Computed values

Ge3SeS5 [P3m1] | rVV10 | volume of the conventional unit cell (Z = 1) 188.6 Å³
PtSi [C2/m] | r²SCAN | cell volume V (Z = 4) 129.3 Å³ | volume per atom 16.16 Å³
rock-salt BaSe [Fm-3m] | GGA-PBEsol | cell volume V (Z = 4) 282.1 Å³ | volume per atom 35.26 Å³
hexagonal LaBr₃ | PET-OMat-S (machine-learned potential) | unit cell volume 258.0 Å³ | number of atoms in the cell 8 | volume per atom 32.25 Å³
CeCo₂P₂ (cerium cobalt phosphide) [No. 139] | r²SCAN (remark: doubtful) | volume of the conventional unit cell (Z = 2) 144.4 Å³
MgZnSi2O6 [R3] | GGA-PBE | conventional cell volume (hexagonal axes) 275.9 Å³ | number of atoms in the cell 30
SnCdCs₂TeSe₃ [No. 8] | HSE06 | volume of the unit cell (16 atoms) 581.8 Å³
CrPt₂ intermetallic [No. 8] | GGA-PBEsol (remark: doubtful) | unit cell volume (12 atoms) 170.5 Å³
SrMg₂Ti₂O₇ (strontium magnesium titanium oxide) [No. 44] | GGA-PBEsol | conventional cell volume (24 atoms) 264.8 Å³ | volume per atom 11.03 Å³
Ba₄CoAu intermetallic [No. 12] | HSE06 | cell volume 552.2 Å³ | number of formula units Z 2
Cu₂MgO₂ (copper magnesium oxide) [No. 92] | HSE06 | volume of the unit cell 245.2 Å³ | number of formula units Z 4
Cs₂LiFeF₆ (cesium lithium iron fluoride) [No. 164] | HSE06 | cell volume 178.8 Å³ | number of atoms in the cell 10
PbTiO₃ (lead titanium oxide) [No. 38] | GGA-PBE | conventional cell volume (10 atoms) 129.8 Å³ | volume per atom 12.98 Å³
Cd₄InGaO₆ (cadmium indium gallium oxide) [No. 10] | GGA-PBEsol | unit-cell volume (12 atoms) 156.0 Å³
RuLaSrBaO₆ [No. 216] | OFR2 (remark: not the ground state) | unit cell volume (40 atoms) 610.7 Å³
SrZn₃O₄ (strontium zinc oxide) [No. 221] | MACE-MPA-0 (machine-learned potential) | cell volume V 98.49 Å³ | number of atoms in the cell 8
NaCl-type ScSe | r²SCAN | volume of the conventional unit cell 162.9 Å³ | number of atoms in the cell 8
Sc₇InN₈ (scandium indium nitride) [No. 123] | HSE06 | volume of the unit cell (16 atoms) 183.5 Å³ | volume per atom 11.47 Å³
Ga₂S₅ (gallium sulfide) [No. 12] | rev-vdW-DF2 | volume of the unit cell 299.0 Å³ | number of formula units Z 2
Au₆Rb₂SiGe [No. 160] | r²SCAN+SOC | unit cell volume (hexagonal axes) 715.6 Å³ | number of formula units Z 3
ZrPdGe (zirconium palladium germanide) [No. 62] | r²SCAN | unit-cell volume (Z = 4) 205.6 Å³
Li2MgSi2Te2Se4 [P1] | r²SCAN | volume of the conventional unit cell 292.3 Å³ | number of atoms in the cell 11 | volume per atom 26.57 Å³
AgCu₃Ga₆O₉ (silver copper gallium oxide) [No. 11] | r²SCAN | unit-cell volume (76 atoms) 858.0 Å³ | volume per atom 11.29 Å³
BaSr₂Hg₃ intermetallic [No. 164] | PET-OMAD-S (machine-learned potential) | volume of the conventional unit cell (Z = 1) 189.0 Å³
Dy₂O₂Te [No. 139] | GGA-PBE | volume of the conventional unit cell 198.1 Å³ | number of formula units Z 2 | volume per atom 19.81 Å³
Na₃AlP₂ (sodium aluminum phosphide) [No. 72] | HSE06 | unit cell volume (Z = 4) 538.3 Å³ | volume per atom 22.43 Å³
Mo₂SSe₃ [No. 156] | GFN1-xTB (tight binding) (remark: doubtful: it relaxed to a cell whose proportions differ from the given one's by over 8%) | volume of the conventional unit cell 235.2 Å³ | number of formula units Z 2
In₂HgGeAs₄ [No. 82] | r²SCAN | unit cell volume (16 atoms) 431.4 Å³
SrPtIn intermetallic [No. 62] | r²SCAN | cell volume V (12 atoms) 294.0 Å³ | volume per atom 24.50 Å³
2H-WS₂ [No. 194] | GFN1-xTB (tight binding) (remark: doubtful: it relaxed to a cell whose proportions differ from the given one's by over 8%) | volume of the conventional unit cell 102.5 Å³ | number of formula units Z 2
MoW₃S₄Te₄ [No. 156] | PET-OMAD-S+D3(BJ) (machine-learned potential) | conventional cell volume 234.0 Å³ | number of atoms in the cell 12
C11b Ni₂Ta | GGA-PBE | volume of the unit cell (6 atoms) 79.62 Å³